DFT results

- Ba2HfTe2S2 in I4/mmm, no. 139, for T = 600 K: r²SCAN+rVV10 third-order force as a percentage of the second-order force for classical thermal displacements 25, percent 4-phonon contribution to τ⁻¹ of heat-carrying phonons 17, off-diagonal contribution to lattice thermal conductivity in percent 12
- KTbMo2O8 (potassium terbium molybdenum oxide) in Pbcn, no. 60: r2SCAN mh* along c 2.1 mₑ, hole effective mass along [100] 3.2 mₑ
- Zr2SBr2 in R-3m, (0001) surface: r²SCAN+D4 work function Φ 3.6 eV
- ZrAg4Zn5 intermetallic in P4/mmm, no. 123: r2SCAN average partial charge on zirconium by Bader partitioning 1.03 e, average partial charge on silver by Bader partitioning -0.31 e, average partial charge on zinc by Bader partitioning 0.04 e
- PtP2S6 in C2, no. 5, n-type carriers: r²SCAN + spin-orbit coupling (remark: The undoped crystal's own electrons and holes change the coefficient by 10 μV/K or more up to 10¹⁸ per cm³ at 900 K, and the second set's often at heavier doping and lower temperature too. Those values hang on the gap, and on giving electrons and holes the same relaxation time. r2SCAN usually makes a gap too narrow. HSE06 gives these bands a gap of 1.85 eV) Seebeck coefficient α for a doping density of 1e+18/cm³ at 900 K -690 μV K⁻¹, Seebeck coefficient α for a doping density of 1e+19/cm³ at 900 K -570 μV K⁻¹, Seebeck coefficient α for a doping density of 1e+20/cm³ at 900 K -374 μV K⁻¹, Seebeck coefficient α for a doping density of 1e+21/cm³ at 900 K -180 μV K⁻¹
- Sc3InN4 in Pmmm: PET-OMat-S+D3(BJ) (machine-learned potential) (remark: without LO-TO splitting) top zone-centre optical mode 595 cm⁻¹
- CuZn2AlS4 in I-42m, Al vacancy: r²SCAN with HSE06 band edges number of unpaired electrons per defect of charge +2 1, number of unpaired electrons per defect of charge +1 0.00, number of unpaired electrons per defect of charge 0 1, number of unpaired electrons per defect of charge -1 2, number of unpaired electrons per defect of charge -2 1, number of unpaired electrons per defect of charge -3 0.00
- FePdSbO6 in P-31c, no. 163, for T = 300 K: r²SCAN+U ω at 50% κph accumulation 87 cm⁻¹, ω at 90% κph accumulation 228 cm⁻¹
- CIN in R3m, no. 160, at a pressure of 3 GPa: rVV10 lowest zone-centre optic mode frequency (negative when imaginary) 169.1 cm⁻¹
- Cs2ReIBr5 in I4mm, no. 107: r²SCAN+rVV10 total magnetic moment per atom 0.0 μB per atom
- Mg2VO3 in Immm: HSE06 total magnetic moment per atom 0.0 μB per atom
- YNb3O6 (yttrium niobium oxide) in Immm, no. 71: HSE06 calculated direct band gap 0.72 eV